r²SCAN+rVV10 run on LiBiO2 (No. 11) finished: mean electron mass = 0.37 electron masses
PBE run on geikielite (MgTiO3) (R-3), -1% uniaxial strain along [11-20] (remark: doubtful: the k-points may have missed a band edge, or a crossing of bands) finished: mean electron mass = 3.44 electron masses
PBE+D3(BJ) run on GaAl3As4 (No. 115) finished: mean electron mass = 0.12 electron masses
PBEsol run on Cu4I3Cl (No. 215) finished: mean electron mass = 0.16 electron masses